Simulation summary

BaZr4N6 [Cmcm] by r2SCAN shifted to the HSE06 gap → refractive index at long wavelengths 2.94, electronic permittivity 8.63, refractive index at 589 nm 3.28, birefringence at long wavelengths 0.186, birefringence at 589 nm 0.307, onset of direct absorption at 1 per μm 1.37 eV
CeSrK₂O₄ [P2/m] by r2SCAN shifted to the HSE06 gap → refractive index at long wavelengths 1.82, electronic permittivity 3.33, refractive index at 589 nm 1.86, birefringence at long wavelengths 0.143, birefringence at 589 nm 0.159, Abbe number 29
CaTe2 [Pa-3] by r2SCAN+rVV10 shifted to the HSE06 gap → refractive index at long wavelengths 2.52, electronic permittivity 6.36, refractive index at 589 nm 2.81, onset of direct absorption at 1 per μm 2.64 eV, theoretical onset above band gap 0.05 eV, onset of direct absorption at 10 per μm 2.78 eV
Na2Ga2O2SeS [Pm] by r2SCAN shifted to the HSE06 gap → refractive index at long wavelengths 1.94, electronic permittivity 3.78, refractive index at 589 nm 2.01, birefringence at long wavelengths 0.224, birefringence at 589 nm 0.269, Abbe number 20
CrNa₄SbO₆ [C2] by r2SCAN+U shifted to the HSE06 gap → refractive index at long wavelengths 1.81, electronic permittivity 3.26, refractive index at 589 nm 1.84, birefringence at long wavelengths 0.078, birefringence at 589 nm 0.087, Abbe number 35
Bi₂BaS₄ [Cmcm] by r2SCAN shifted to the HSE06 gap+SOC → refractive index at long wavelengths 3.40, electronic permittivity 11.6, refractive index at 589 nm 4.05, birefringence at long wavelengths 0.279, birefringence at 589 nm 0.293, onset of direct absorption at 1 per μm 0.94 eV
NiK₄As₂ [R-3m] by r2SCAN+rVV10 shifted to the HSE06 gap → refractive index at long wavelengths 2.27, electronic permittivity 5.14, refractive index at 589 nm 2.60, birefringence at long wavelengths 0.669, birefringence at 589 nm 2.039, onset of direct absorption at 1 per μm 1.77 eV
TaSnTi₂O₈ [Cmmm] by r2SCAN+U shifted to the HSE06 gap → refractive index at long wavelengths 2.64, electronic permittivity 6.99, refractive index at 589 nm 1.86, birefringence at long wavelengths 0.997, birefringence at 589 nm 0.770, onset of direct absorption at 1 per μm 1.18 eV